Calculated properties

r²SCAN+U run on Sr2FeVO6 in P4/mmm finished: unit cell volume (Z = 1) = 116.5 Å³
AM05 run on CaPdH4 in Immm finished: unit cell volume (12 atoms) = 125.1 Å³
DFT-PBEsol run on TlTeS in P1 finished: unit cell volume (6 atoms) = 172.3 Å³
DFT-PBE run on HfZr3O8 in Amm2 finished: unit cell volume = 275.2 Å³, number of formula units Z = 2
PET-OMat-S+D3(BJ) (machine-learned potential) run on Bi3ScS3Te3 in Pm finished: unit cell volume (10 atoms) = 281.4 Å³
rev-vdW-DF2 run on MnSn2 in I4/mcm finished: unit cell volume (12 atoms) = 231.0 Å³
MACE-MPA-0+D3(BJ) (machine-learned potential) run on AgAlSnTe3S in P1 finished: unit cell volume (7 atoms) = 210.2 Å³
DFT-PBEsol run on Rh2Pt5 in C2/m finished: unit cell volume = 204.1 Å³, number of atoms in the cell = 14